Calculated properties

trigonal Al2Fe3Si (No. 164) by r2SCAN meta-GGA → permittivity at 633 nm (ε2) 16
hexagonal Hf5Sn3Zn (No. 193) by r2SCAN meta-GGA → work of adhesion to MgO(001) by r2SCAN 0.70 J/m²
orthorhombic F11SrTa2 (No. 72) by r2SCAN meta-GGA → plasma frequency 0.39 eV, rms Fermi velocity 1.40 ×10⁵ m/s, resistivity times mean free path 475 ×10⁻¹⁶ Ω m², lowest plasma frequency 0.05 eV, highest plasma frequency 0.59 eV, resistivity times mean free path along best axis 214 ×10⁻¹⁶ Ω m²
tetragonal Ba2Ga3In5 (No. 115) by r2SCAN meta-GGA → wavelength (dip in reflectance) 620 nm, reflectance (dip in reflectance) 58 %
tetragonal Ni2Ti3Zn (No. 123) by r2SCAN meta-GGA → shear modulus 50.6 GPa, Young's modulus 136 GPa, Poisson ratio 0.34, density 6.39 g/cm³, hydrostatic bulk modulus 143 GPa, universal anisotropy index 1.1
YAg2CuF8 (P-1) by r2SCAN meta-GGA → log moment slope with log volume 0.11, hydrostatic bulk modulus 75.0 GPa
LaTi0.875Sc0.125O3 (Pnma), random alloy by r2SCAN+U → mixing energy 1.5 meV/atom, interaction parameter 0.067 eV per shared site, density 6.13 g/cm³, volume above Vegard's law 0.0 %
rhombohedral AuF6Rb (No. 148) by r2SCAN meta-GGA → bulk modulus 18 GPa